[DFT-HSE06] Rb2KNbO4 (I-42m): conventional cell volume (16 atoms) = 379.8 Å³
[rVV10] Ti4Te5S3 (Cm): unit-cell volume (24 atoms) = 606.2 Å³, volume per atom = 25.26 Å³
[SCAN] hexagonal HfB2: conventional cell volume (3 atoms) = 29.21 Å³
[DFT-r2SCAN] CsCl-type TiCo: unit cell volume (Z = 1) = 26.86 Å³